First-principles data

At the r²SCAN level, BeGaF5 in C2/c shows a field gradient Vzz (Be) of 0.046 ×10²¹ V/m², a field gradient's asymmetry (Be) of 0.25, a quadrupole coupling size (Be) of 0.058 MHz, a highest NQR line (Be) of 0.029 MHz, a field gradient Vzz (Ga) of -1.03 ×10²¹ V/m² and a field gradient's asymmetry (Ga) of 0.69.
At the r²SCAN level, Os2Mg4LiH13 in P63/mmc shows a field gradient Vzz (Li) of -0.27 ×10²¹ V/m², a field gradient's asymmetry (Li) of 0.00, a quadrupole coupling size (Li) of 0.257 MHz and a highest NQR line (Li) of 0.128 MHz.
At the r2SCAN+rVV10 level, La4AsPSe2 in P2/m shows a field gradient Vzz (As) of 1.08 ×10²¹ V/m², a field gradient's asymmetry (As) of 0.06, a quadrupole coupling size (As) of 8.10 MHz, a highest NQR line (As) of 4.05 MHz, a field gradient Vzz (P) of 0.45 ×10²¹ V/m² and a field gradient's asymmetry (P) of 0.10.
At the r2SCAN+rVV10 level, C10H12CoN2O8S2 in C2/c shows a field gradient Vzz (N) of -7.19 ×10²¹ V/m², a field gradient's asymmetry (N) of 0.12, a quadrupole coupling size (N) of 3.55 MHz, a highest NQR line (N) of 2.77 MHz, a field gradient Vzz (Co) of -12.4 ×10²¹ V/m² and a field gradient's asymmetry (Co) of 0.85.
According to r2SCAN+rVV10, ZnAgBa2 in R3m has a field gradient Vzz (Ag) of 9.94 ×10²¹ V/m², a field gradient's asymmetry (Ag) of 0.00, a field gradient Vzz (Zn) of 5.11 ×10²¹ V/m², a field gradient's asymmetry (Zn) of 0.00, a quadrupole coupling size (Zn) of 15.1 MHz and a highest NQR line (Zn) of 4.52 MHz.
At the r²SCAN level, Ti3ZrBa4O12 in R-3m shows a field gradient Vzz (Zr) of 0.76 ×10²¹ V/m², a field gradient's asymmetry (Zr) of 0.00, a quadrupole coupling size (Zr) of 3.23 MHz and a highest NQR line (Zr) of 0.970 MHz.
According to r²SCAN, AuRhHf in I4mm has a field gradient Vzz (Hf) of 6.80 ×10²¹ V/m², a field gradient's asymmetry (Hf) of 0.00, a quadrupole coupling size (Hf) of 554 MHz, a highest NQR line (Hf) of 119 MHz, a field gradient Vzz (Rh) of -14.7 ×10²¹ V/m² and a field gradient's asymmetry (Rh) of 0.00.
According to r²SCAN, Ru3Sc3SiAs2 in P-62m has a field gradient Vzz (Sc) of -1.81 ×10²¹ V/m², a field gradient's asymmetry (Sc) of 0.45, a quadrupole coupling size (Sc) of 9.63 MHz, a highest NQR line (Sc) of 2.02 MHz, a field gradient Vzz (Ru) of 1.97 ×10²¹ V/m² and a field gradient's asymmetry (Ru) of 0.31.